Simulation summary

When SrSbP (P4/nmm) is calculated with DFT (PBEsol), the conventional cell volume (Z = 2) is 168.5 Å³.
We ran r2SCAN+U+rVV10 on orthorhombic NiRb2Br2Cl2 (#65) and found that its conventional cell volume is 473.5 Å³ and its number of formula units Z is 2.
When tetragonal SnNb3 (#123) is calculated with r2SCAN meta-GGA, the conventional cell volume (16 atoms) is 300.6 Å³.
We ran r2SCAN meta-GGA on hexagonal Ba2Li2PAs (#187) and found that its conventional cell volume is 158.7 Å³, its number of formula units Z is 1 and its volume per atom is 26.45 Å³.
We ran r2SCAN meta-GGA on BaMgSn2O6 (R3) and found that its conventional cell volume (hexagonal axes, 30 atoms) is 397.0 Å³ and its volume per atom is 13.23 Å³.
When Ta2Co (I4/mcm) is calculated with r2SCAN meta-GGA, the conventional cell volume (Z = 4) is 183.5 Å³.
When orthorhombic C5H3I2N (#42) is calculated with r2SCAN+rVV10, the conventional cell volume is 695.5 Å³ and the number of formula units Z is 4.
We ran r2SCAN meta-GGA on orthorhombic LuO2H (#62) and found that its conventional cell volume is 148.3 Å³ and its number of atoms in the cell is 16.
We ran rev-vdW-DF2 on rhombohedral HgSnS2 (#160) and found that its conventional cell volume (hexagonal axes) is 314.9 Å³ and its number of formula units Z is 3.
When monoclinic GaAlSc2SiO8 (#8) is calculated with SevenNet-0 (machine-learned potential), the conventional cell volume (Z = 2) is 278.2 Å³ and the volume per atom is 10.70 Å³.
When trigonal CdCrO6I (#149) is calculated with PET-OMat-S (machine-learned potential) (remark: not the ground state), the conventional cell volume is 114.5 Å³, the number of formula units Z is 1 and the volume per atom is 12.73 Å³.
We ran r2SCAN meta-GGA on monoclinic Sn3ZnBa3 (#12) and found that its conventional cell volume is 986.7 Å³ and its number of atoms in the cell is 28.
We ran DFT (PBEsol) on Ag4NiIn3 (P2/m) and found that its conventional cell volume (Z = 1) is 143.2 Å³.
We ran r2SCAN+D4 on monoclinic Se5S3Br4 (#8) and found that its conventional cell volume is 784.1 Å³ and its number of formula units Z is 2.
We ran r2SCAN meta-GGA on CsK2Bi (Fm-3m) and found that its conventional cell volume (16 atoms) is 678.7 Å³.
When CrGa2S4 (P-3m1) is calculated with rVV10, the conventional cell volume is 145.7 Å³ and the number of atoms in the cell is 7.